Calculated properties

Q: What does r²SCAN give for the Sc-Cu-Al compound Sc6Cu2Al (#71)?
A: The plasma frequency is 1.49 eV, the rms Fermi velocity is 1.51 ×10⁵ m/s, the resistivity times mean free path is 37.7 ×10⁻¹⁶ Ω m², the lowest plasma frequency is 1.34 eV, the highest plasma frequency is 1.73 eV and the resistivity times mean free path along best axis is 29.3 ×10⁻¹⁶ Ω m².